First-principles data

HSE06 gives AgZnInSe3 [Cm, no. 8] a total magnetic moment per formula unit of 0.00 μB.
r2SCAN gives ZnAlGe5P3 [Imm2, no. 44] a total magnetic moment per formula unit of 0.00 μB.
r2SCAN+rVV10 predicts that CeB2C [R-3m] has a total magnetic moment per formula unit of 0.00 μB.
r2SCAN gives Li2MoCo3O8 [Cc, no. 9] (remark: another spin order may be lower) a total magnetic moment per formula unit of 0.99 μB.